Simulation summary

1. 4H-silicon carbide [P63mc], substitutional fluorine on the carbon site adjacent to substitutional vanadium on the silicon site: DFT-HSE06 (+3/+2) CTL above the VBM 0.30 eV, (+3/+2) CTL below the CBM 2.84 eV, (+2/0) CTL above the VBM 1.55 eV, (+2/0) CTL below the CBM 1.59 eV, (0/-1) CTL above the VBM 2.53 eV, (0/-1) CTL below the CBM 0.61 eV
2. tetragonal CdP4Si2Zn [I-4], substitutional arsenic on the silicon site (AsSi), crystallographic site 2b, atomic coordinates (0, 0, 0.5): DFT-HSE06 (+1/0) CTL above the VBM 1.70 eV, (+1/0) CTL below the CBM 0.43 eV, (0/-1) CTL above the VBM 1.93 eV, (0/-1) CTL below the CBM 0.20 eV
3. Sr5V3O12F [P63/m], O vacancy, site 6h at 0.53 0.13 0.25: DD-RSH-CAM (remark: further charges may be stable) (+2/+1) CTL above the VBM 3.84 eV, (+1/0) CTL above the VBM 5.93 eV, (+1/0) CTL below the CBM 2.00 eV
4. orthorhombic strontium calcium telluride SrCa2Te3 [Immm], substitutional fluorine on the tellurium site (FTe), 4j, frac. coords. 0.5 0 0.17: r²SCAN+rVV10 with HSE06 band edges (remark: further charges may be stable) (+1/0) CTL above the VBM 2.29 eV, (+1/0) CTL below the CBM 0.04 eV
5. RbDyO2 [R-3m], Mg on Dy's site: r²SCAN with HSE06 band edges (remark: 4f levels left out) (0/-1) CTL above the VBM 1.18 eV, (0/-1) CTL below the CBM 3.89 eV
6. tetragonal OSZn2 [I-42d], vacancy on the sulfur sublattice (VS): DFT-HSE06 (remark: further charges may be stable) (+2/0) CTL above the VBM 1.87 eV, (+2/0) CTL below the CBM 0.69 eV
7. cubic thallium vanadium selenide Tl3VSe4 [I-43m], substitutional iron on the vanadium site (Fe_V): DFT-HSE06 (+1/0) CTL above the VBM 0.51 eV, (+1/0) CTL below the CBM 1.80 eV, (0/-1) CTL above the VBM 0.70 eV, (0/-1) CTL below the CBM 1.61 eV, (-1/-2) CTL above the VBM 0.84 eV, (-1/-2) CTL below the CBM 1.46 eV
8. orthorhombic strontium zinc sulfide Sr2ZnS3 [Pnma], hydrogen interstitial (H_i): DFT-HSE06 (+1/-1) CTL above the VBM 1.93 eV, (+1/-1) CTL below the CBM 1.45 eV
9. orthorhombic CdMg2S2Se [Cmc21], hydrogen interstitial (H_i): DFT-HSE06 (+1/-1) CTL above the VBM 2.31 eV, (+1/-1) CTL below the CBM 1.13 eV
10. a-O-Hf-Si (16.7 at.% Hf and 16.7 at.% Si, balance O), aluminum interstitial (Al_i), site-averaged: DFT-r2SCAN (remark: the same calculation in HSE06 failed its lab check; a learned potential made the glass) (+3/+2) CTL above the VBM 3.06 eV, (+2/+1) CTL above the VBM 2.77 eV, (+3/+1) CTL above the VBM 2.92 eV
11. Zn7P10 [Fdd2], Se on P's site, site 16b at 0.08 0.25 0.21: DFT-HSE06 (remark: further charges may be stable) (+1/0) CTL above the VBM 2.10 eV, (+1/0) CTL below the CBM 0.02 eV
12. orthorhombic Ag2S4SiSr [I222], substitutional lithium on the strontium site (LiSr): r²SCAN with HSE06 band edges (0/-1) CTL above the VBM 0.04 eV, (0/-1) CTL below the CBM 1.67 eV
13. orthorhombic Li3P7 (trilithium heptaphosphide) [P212121], substitutional carbon on the phosphorus site (CP), at (0.03, 0.93, 0.23), Wyckoff 4a: DFT-HSE06 (+1/-1) CTL above the VBM 0.61 eV, (+1/-1) CTL below the CBM 1.93 eV
14. tetragonal silver magnesium aluminum selenide AgMg2AlSe4 [I-42m], substitutional scandium on the magnesium site (ScMg): r²SCAN+rVV10 with HSE06 band edges (remark: further charges may be stable) (+1/0) CTL above the VBM 2.19 eV, (+1/0) CTL below the CBM 0.72 eV